Calculated properties

1. orthorhombic Pd2S3 (space group Cmcm, orthorhombic): r2SCAN+rVV10 in-plane electron effective mass 0.72 m0, electron DOS mass mde 2.5 m0, conduction band effective density of states Nc at room temperature 1e+20 cm^-3, energy distance from the lowest conduction band to the next 0.00 eV, mh 0.48 m0, in-plane hole effective mass m*h,∥ 0.34 m0
2. monoclinic CoNiP2S6 (space group C2, monoclinic): r2SCAN+rVV10 in-plane electron effective mass 29 m0, electron DOS mass mde 12 m0, conduction band effective density of states Nc at room temperature 1e+21 cm^-3, splitting between the lowest CB and the next like-spin CB 0.38 eV, mh 2.8 m0, in-plane hole effective mass m*h,∥ 2.2 m0
3. monoclinic GeI4Sr (space group C2/m, monoclinic): r2SCAN+rVV10 in-plane electron effective mass 0.34 m0, electron DOS mass mde 0.59 m0, conduction band effective density of states Nc at room temperature 1.1e+19 cm^-3, energy distance from the lowest conduction band to the next 0.68 eV, mh 1.2 m0, in-plane hole effective mass m*h,∥ 1.0 m0
4. monoclinic FNpSe2Tl (space group P21/m, monoclinic): r2SCAN+rVV10 in-plane electron effective mass 7.3 m0, electron DOS mass mde 16 m0, conduction band effective density of states Nc at room temperature 1.7e+21 cm^-3, splitting between the lowest CB and the next like-spin CB 0.00 eV, mh 3.8 m0, in-plane hole effective mass m*h,∥ 2.6 m0
5. Dy2Te5O13 (space group P-1): r2SCAN+rVV10 in-plane electron effective mass 1.5 m0, electron DOS mass mde 1.4 m0, conduction band effective density of states Nc at room temperature 4e+19 cm^-3, energy distance from the lowest conduction band to the next 0.17 eV, mh 2.5 m0, in-plane hole effective mass m*h,∥ 3.1 m0